Calculated properties

According to DFT (r2SCAN), tetragonal Pd9In2Sb (P4/mmm, #123) has a Fermi-level DOS including spin-orbit effects of 0.53 per eV per atom.

At the r2SCAN+rVV10 level, CuPt-ordered In2SbAs shows a Fermi-level DOS including spin-orbit effects of 0.005 per eV per atom.